{"compound": "ilmenite-type ZnSiO3", "method": "hybrid DFT (HSE06)", "conventional cell volume (hexagonal axes) [Å³]": 269.1, "number of formula units Z": 6}
{"compound": "strontium bismuth ruthenium oxide Sr2Bi3RuO12", "space_group": "C2, monoclinic", "method": "DFT (r2SCAN)", "conventional cell volume (Z = 6) [Å³]": 1673}
{"compound": "B2 IrLu", "method": "DFT (r2SCAN)", "conventional cell volume [Å³]": 37.10, "number of atoms in the cell": 2, "volume per atom [Å³]": 18.55}
{"compound": "BaPbO3", "space_group": "Imma", "method": "DFT (PBEsol)", "conventional cell volume (20 atoms) [Å³]": 313.0}
{"compound": "erlichmanite (OsS2)", "method": "WC", "conventional cell volume [Å³]": 178.1, "number of formula units Z": 4, "volume per atom [Å³]": 14.84}
{"compound": "lutetium nickel osmium silicide LuNiOsSi2", "space_group": "I-4m2, tetragonal", "method": "DFT (r2SCAN)", "conventional cell volume (10 atoms) [Å³]": 152.3}
{"compound": "Nb2CN", "space_group": "P4/nmm", "method": "DFT (PBE)", "conventional cell volume [Å³]": 88.31, "number of atoms in the cell": 8, "volume per atom [Å³]": 11.04}
{"compound": "CuMgAlAs2", "space_group": "Pmmm", "method": "DFT (LDA)", "conventional cell volume (Z = 1) [Å³]": 105.8, "volume per atom [Å³]": 21.16}
{"compound": "lithium erbium yttrium selenide Li2ErYSe4", "space_group": "P2/m, monoclinic", "method": "DFT (r2SCAN)", "conventional cell volume (Z = 1) [Å³]": 183.4}
{"compound": "nickel iridium germanide NiIrGe2", "space_group": "Pmc2_1, orthorhombic", "method": "DFT (r2SCAN)", "conventional cell volume [Å³]": 115.8, "number of formula units Z": 2}
{"compound": "GaAlAs2", "space_group": "F-43m", "method": "DFT (PBEsol)", "conventional cell volume [Å³]": 1461, "number of formula units Z": 16}
{"compound": "CCl3F", "space_group": "Pnma, orthorhombic", "method": "PBEsol+D3(BJ)", "conventional cell volume [Å³]": 410.0, "number of atoms in the cell": 20}
{"compound": "Mg2SSe", "space_group": "R-3m, rhombohedral", "method": "MS0", "conventional cell volume (hexagonal axes) [Å³]": 227.2, "number of formula units Z": 3}
{"compound": "CuBe2GaTe4", "space_group": "I-4", "method": "hybrid DFT (HSE06)", "conventional cell volume (16 atoms) [Å³]": 396.6}
{"compound": "CSi3", "space_group": "P3m1, trigonal", "method": "DFT (PBEsol)", "conventional cell volume (12 atoms) [Å³]": 174.6}
{"compound": "Mg14CrAl intermetallic", "space_group": "Amm2, orthorhombic", "method": "DFT (r2SCAN)", "conventional cell volume [Å³]": 688.0, "number of atoms in the cell": 32}
{"compound": "Rh2In3", "space_group": "P-3m1", "method": "MACE-MPA-0 (machine-learned potential)", "conventional cell volume [Å³]": 99.62, "number of formula units Z": 1}
{"compound": "calcium protactinium fluoride CaPa2F11", "space_group": "Ibam, orthorhombic", "method": "DFT (r2SCAN)", "conventional cell volume [Å³]": 967.7, "number of atoms in the cell": 56}
{"compound": "SnPbSeTe", "space_group": "P2_1/m, monoclinic", "method": "DFT (r2SCAN)", "conventional cell volume (Z = 2) [Å³]": 247.5}
{"compound": "PtC2N2", "space_group": "Cmmm, orthorhombic", "method": "DFT (r2SCAN)", "conventional cell volume (20 atoms) [Å³]": 358.8}
{"compound": "BaAsF", "space_group": "Cmcm, orthorhombic", "method": "DFT (r2SCAN)", "conventional cell volume (Z = 4) [Å³]": 288.2}
{"compound": "Zr3Sn2B4", "space_group": "P-3m1", "method": "DFT (r2SCAN)", "conventional cell volume [Å³]": 131.0, "number of formula units Z": 1}
{"compound": "TaYSbO", "space_group": "P4/nmm, tetragonal", "method": "WC", "conventional cell volume (8 atoms) [Å³]": 153.4}
{"compound": "Sr2Bi", "space_group": "I4/mmm", "method": "DFT (r2SCAN)", "conventional cell volume [Å³]": 474.1, "number of formula units Z": 4, "volume per atom [Å³]": 39.51}
{"compound": "AlIn4P2As3", "space_group": "C2, monoclinic", "method": "DFT (PBEsol)", "conventional cell volume [Å³]": 517.0, "number of atoms in the cell": 20}
{"compound": "LaCoCuSi2", "space_group": "I-4m2", "method": "DFT (r2SCAN)", "conventional cell volume (Z = 2) [Å³]": 167.9}
{"compound": "niobium molybdenum germanide NbMoGe4", "space_group": "C2/m, monoclinic", "method": "r2SCAN+SOC", "conventional cell volume [Å³]": 187.7, "number of formula units Z": 2}
{"compound": "Ca2Mg3Pd intermetallic", "space_group": "R-3m, rhombohedral", "method": "optPBE-vdW", "conventional cell volume (hexagonal axes) [Å³]": 444.4, "number of atoms in the cell": 18}
{"compound": "strontium chloride SrCl2", "space_group": "Pnnm, orthorhombic", "method": "DFT (PBEsol)", "conventional cell volume [Å³]": 195.7, "number of atoms in the cell": 6}
{"compound": "palladium lead sulfide PdPbS", "space_group": "Pca2_1, orthorhombic", "method": "BEEF-vdW", "conventional cell volume [Å³]": 264.6, "number of atoms in the cell": 12, "volume per atom [Å³]": 22.05}
{"compound": "RhPSe", "space_group": "P213", "method": "PET-OMat-S (machine-learned potential)", "conventional cell volume (Z = 4) [Å³]": 199.6}
{"compound": "Mg2Zn3S2Se3", "space_group": "Imm2", "method": "DFT (r2SCAN)", "conventional cell volume (20 atoms) [Å³]": 454.3, "volume per atom [Å³]": 22.71}